compound & space group & theory & result & experimental value \\
\hline
Mg3TiPt2 & Fd-3m & r²SCAN & E$_{hull}$ 0.0 meV atom⁻¹; cohesive energy (E$_{coh}$) 4.31 eV per atom; DOS at the Fermi level 0.48 per eV per atom; Sommerfeld parameter γ from the bare DOS at E$_F$ 6.78 mJ/(mol K²); density ρ 7.93 g/cm^3; formation enthalpy with spin-orbit coupling -0.764 eV per atom & - \\
Rb$_3$Fe$_2$Cl$_8$ & C2/m, #12 & r²SCAN+U+rVV10 & E$_{hull}$ 41 meV atom⁻¹; DOS at the Fermi level 0.74 per eV per atom; Sommerfeld parameter γ from the bare DOS at E$_F$ 22.6 mJ/(mol K²); density ρ 2.81 g/cm^3 & - \\
Ca$_9$In$_4$ & I4/m, #87 & r²SCAN & E$_{hull}$ 21 meV atom⁻¹; cohesive energy (E$_{coh}$) 2.61 eV per atom; DOS at the Fermi level 0.80 per eV per atom; Sommerfeld parameter γ from the bare DOS at E$_F$ 24.4 mJ/(mol K²); density ρ 3.17 g/cm^3 & - \\
Ba2Ag2Au3 & Cmcm & r²SCAN & E$_{hull}$ 30 meV atom⁻¹; cohesive energy (E$_{coh}$) 3.44 eV per atom; DOS at the Fermi level 0.26 per eV per atom; Sommerfeld parameter γ from the bare DOS at E$_F$ 4.34 mJ/(mol K²); density ρ 9.63 g/cm^3; formation enthalpy with spin-orbit coupling -0.562 eV per atom & - \\
PtAuTe$_3$ & P2$_1$/m, #11 & r²SCAN+rVV10 & E$_{hull}$ 95 meV atom⁻¹; cohesive energy (E$_{coh}$) 3.68 eV per atom; DOS at the Fermi level 0.34 per eV per atom; Sommerfeld parameter γ from the bare DOS at E$_F$ 4.05 mJ/(mol K²); density ρ 9.46 g/cm^3; formation enthalpy with spin-orbit coupling -0.180 eV per atom & - \\
BaCu$_6$Sn$_2$ & P4/mmm, #123 & r²SCAN & E$_{hull}$ 134 meV atom⁻¹; cohesive energy (E$_{coh}$) 3.65 eV per atom; DOS at the Fermi level 0.33 per eV per atom; Sommerfeld parameter γ from the bare DOS at E$_F$ 7.02 mJ/(mol K²); density ρ 7.55 g/cm^3; formation enthalpy with spin-orbit coupling -0.099 eV per atom & - \\
LaNi$_2$Sn & Pnma, #62 & r²SCAN & E$_{hull}$ 37 meV atom⁻¹; cohesive energy (E$_{coh}$) 4.60 eV per atom; DOS at the Fermi level 0.38 per eV per atom; Sommerfeld parameter γ from the bare DOS at E$_F$ 3.60 mJ/(mol K²); density ρ 7.93 g/cm^3; formation enthalpy with spin-orbit coupling -0.472 eV per atom & - \\
Hf$_2$PdZn$_6$ & P-3m1, #164 & r²SCAN & E$_{hull}$ 84 meV atom⁻¹; cohesive energy (E$_{coh}$) 3.11 eV per atom; DOS at the Fermi level 0.53 per eV per atom; Sommerfeld parameter γ from the bare DOS at E$_F$ 11.16 mJ/(mol K²); density ρ 10.03 g/cm^3; formation enthalpy with spin-orbit coupling -0.257 eV per atom & - \\
TaMoSi & P-62m, #189 & r²SCAN & E$_{hull}$ 0.0 meV atom⁻¹; cohesive energy (E$_{coh}$) 6.65 eV per atom; DOS at the Fermi level 0.31 per eV per atom; Sommerfeld parameter γ from the bare DOS at E$_F$ 2.19 mJ/(mol K²); density ρ 11.08 g/cm^3; formation enthalpy with spin-orbit coupling -0.570 eV per atom & - \\
Y$_2$Pd$_9$In & P4/mmm, #123 & r²SCAN & E$_{hull}$ 9 meV atom⁻¹; cohesive energy (E$_{coh}$) 4.71 eV per atom; DOS at the Fermi level 0.43 per eV per atom; Sommerfeld parameter γ from the bare DOS at E$_F$ 12.1 mJ/(mol K²); density ρ 10.31 g/cm^3 & - \\
CaCu & P21/m & r²SCAN & E$_{hull}$ 0.0 meV atom⁻¹; cohesive energy (E$_{coh}$) 3.10 eV per atom; DOS at the Fermi level 0.48 per eV per atom; Sommerfeld parameter γ from the bare DOS at E$_F$ 2.26 mJ/(mol K²); density ρ 3.65 g/cm^3 & density = 3.53 g/cm³ (β, X-ray diffraction) \\
Cu$_7$Ag & Fm-3m, #225 & r²SCAN & E$_{hull}$ 71 meV atom⁻¹; cohesive energy (E$_{coh}$) 3.70 eV per atom; DOS at the Fermi level 0.28 per eV per atom; Sommerfeld parameter γ from the bare DOS at E$_F$ 5.20 mJ/(mol K²); density ρ 9.38 g/cm^3 & - \\